Calculated properties

* orthorhombic Hf$_3$P (space group Cmcm, #63), partner: sapphire(0001): r2SCAN+rVV10 work of adhesion to sapphire(0001) (r2SCAN+rVV10) 1.97 J/m², r2SCAN+rVV10 adhesion-to-cohesion ratio on (0001) sapphire 0.44, interfacial energy γ$_{int}$ on a sapphire(0001) substrate calculated with r2SCAN+rVV10 2.42 J/m²